Simulation summary

With r2SCAN+U, we obtain for a (210)-oriented surface of NiHfF₆ (space group Fm3̄m) (terminated by F (out of NiHfF₄), with half a layer of F, NiHfF₃ (out of NiHfF₄) and 2 F beneath) a calculated energy gap at the surface of 3.92 eV.

Calculations on a (110)-oriented surface of CdGa₂SnAs₄ (space group I4̄2m) (terminated by half a layer of Ga₂As₂, with CdSnAs₂ beneath) with r2SCAN+rVV10 yield a calculated energy gap at the surface of 0.27 eV.